Simulation summary

compound	space group	functional	result
SrCaMnGaO5	No. 5	r2SCAN + spin-orbit coupling	magneto-crystalline anisotropy energy density K_MCA 0.98 MJ/m³; magnetocrystalline energy 0.70 meV per magnetic atom
Ba8AgAs5	I-4	r2SCAN+rVV10	formation energy -1.24 eV per atom
PbYAgS3	No. 12	r2SCAN shifted to the HSE06 gap	n∞ 2.81; ε∞ 7.92; optical constant n at 589 nm 3.13; zero-frequency electronic birefringence Δn(0) 0.184; refractive-index anisotropy at 589 nm 0.360; threshold energy for direct absorption of 1 per micrometer 2.30 eV
C19H15N3	No. 2	r2SCAN+rVV10	formation energy relative to the convex hull 194 meV atom⁻¹; cohesive energy (E_coh) 5.27 eV per atom; density 1.37 g/cm^3
KCr5Se8	No. 12	DFT-r2SCAN	net magnetization 0.57 T
Nb2VS4	No. 51	DFT-HSE06	calculated Eg 0.80 eV
Fe3NiRh12	No. 123	DFT-r2SCAN	DOS at EF 0.92 per eV per atom
Sc4C2As	No. 166	DFT-r2SCAN	volume per atom 17.1 Å^3/atom